DFT results

Hf$_2$Co$_{12}$P$_7$ [P$\bar{6}$] by r²SCAN → net spin moment (with spin-orbit coupling) 7.24 μB per formula unit
IrSbS [Pca2$_1$] by r²SCAN → bulk over shear modulus 1.57, longitudinal sound speed 5.26 km/s, transverse sound speed 3.09 km/s, mean sound speed 3.42 km/s, Debye temperature 384 K, minimum lattice thermal conductivity 0.90 W/(m K)
Gd2FeCo2 [Immm] by r²SCAN → mean Bader charge (Gd) 1.25 e, mean Bader charge (Fe) -0.46 e, mean Bader charge (Co) -1.02 e
CrPd$_2$Pt$_8$ [C2/m] by r²SCAN → largest spin moment within a sphere 2.89 μB
rocksalt silver chloride, +1.6% [111] uniaxial strain, lateral dimensions fixed by PBEsol → calculated band gap 0.71 eV [measured: unstrained AgCl (Fm-3m): band gap 3.2 eV (298 K)]
Sr$_5$Bi$_3$Br [P6$_3$/mcm] by r²SCAN+rVV10 → mean Bader basin volume (Sr) 21.7 Å³, mean Bader basin volume (Bi) 56.8 Å³, mean Bader basin volume (Br) 33.3 Å³
NaCrAs$_2$O$_7$ [C2] by r²SCAN+U → nearest neighbours (As–O) 1.66 Å, nearest neighbours (Cr–O) 1.98 Å, nearest neighbours (Na–O) 2.20 Å
HgGeI$_4$ [C2/m] by r²SCAN+SOC → valence spin splitting 0.00 meV, valence spin splitting coefficient α 0.00 eV Å, conduction spin splitting 0.00 meV, conduction spin splitting coefficient α 0.00 eV Å
MnRuIr$_6$ [P$\bar{6}$m2] by r²SCAN → states at Fermi level with spin-orbit coupling 0.86 per eV per atom, cohesive energy with spin-orbit coupling 6.09 eV/atom
Zr$_2$SiN [P6$_3$/mmc] by anisotropic Eliashberg theory in r²SCAN → superconducting temperature by anisotropic Eliashberg theory in r2SCAN, with any correction for spin-orbit coupling 6.9 K
Ta$_2$NbSbO$_{10}$ [Pm], biaxially strained by +1.5% in the (010) plane by rev-vdW-DF2 (remark: doubtful) → mean electron mass 1.21 electron masses
Ba$_4$ZnScRuMoO$_{12}$ [Pmmn] by r²SCAN+U+rVV10 → largest atomic moment 1.51 μB, magnetisation 0.00 T, lead of parallel spins over the best other order -31 meV per magnetic atom
MnCo$_2$FeN [P4/mmm] by PBEsol+SOC → net moment 1.58 μB per atom
Li2SrSiO4 [P3121] by DD-r²SCANH with spin-orbit coupling → excess of the least direct gap over the band gap by DD-r2SCANH 0.21 eV
Y$_4$MnOS$_6$ [P6$_3$mc] by r²SCAN → net moment 0.00 μB per atom
Au$_2$Cu$_2$SnIn [I4mm] by HSE06 → volume 18.1 Å³ per atom